Simulation summary

Crystal & Symmetry & Theory & Remark & Magnetic moment [Bohr magnetons per atom] \\
\hline
SbSeCl & Pnma & optB86b-vdW & - & 0.00 \\
Li$_{10}$Ti$_{2}$Si$_{3}$O$_{15}$ & Cmc2$_{1}$ & DFT (r2SCAN) & - & 0.00 \\
Mn3Fe6Ga3Ge2 & Pmmm & DFT (r2SCAN) & the magnetic order is undecided & 1.51 \\
sulvanite Cu$_{3}$NbTe$_{4}$ & P-43m & DFT (r2SCAN) & - & 0.00 \\
Cs$_{2}$Li$_{2}$ZrTe$_{4}$ & P4$_{2}$/mcm & DFT (PBE) & - & 0.00 \\
K$_{2}$NaAlAs$_{2}$ & Ibam & r²SCAN+rVV10 & - & 0.00 \\
larnite (Ca$_{2}$SiO$_{4}$) & - & hybrid DFT (HSE06) & - & 0.00 \\
ZnGeN2 & C222 & hybrid DFT (HSE06) & - & 0.00 \\
ScAlCO & R-3m & r²SCAN+rVV10 & - & 0.00 \\
BeB$_{4}$ & Pnma & DFT (PBE) & - & 0.00 \\
LuPd$_{2}$Sb & Fm-3m & DFT (PBE) & - & 0.00 \\
Rb2CuP & Cmcm & r²SCAN+rVV10 & - & 0.00 \\
Li2PtSb & F-43m & DFT (PBEsol) & - & 0.00 \\
U$_{2}$WOs$_{2}$ & Cmcm & DFT (r2SCAN) & - & 0.00 \\
CaMg$_{4}$Hg & Cmmm & DFT (PBEsol) & - & 0.00 \\
Li3Cr5Te8 & R-3m & DFT (PBE) & - & 1.06 \\
ZrNF & R-3m & r²SCAN+D4 & - & 0.00 \\
C$_{7}$N$_{2}$S$_{2}$F$_{5}$ & C2/c & r²SCAN+D4 & - & 0.00 \\
Cr$_{3}$F$_{7}$ & Cmcm & r²SCAN+U & - & 0.00 \\
CsCl-type TmTl & - & DFT (r2SCAN) & 4f moments left out & 0.00 \\
Ca3Zn3Te2O12 & Ia-3d & DFT (r2SCAN) & - & 0.00 \\
CdSb$_{2}$O$_{6}$ & P6$_{3}$/mcm & DFT (r2SCAN) & - & 0.00 \\
Pt$_{5}$C$_{2}$O$_{2}$Cl$_{10}$ & P1 & r²SCAN+D4 & - & 0.00 \\
V$_{2}$Pt$_{3}$ & Pmm2 & r²SCAN+D4 & the magnetic order is undecided & 0.19 \\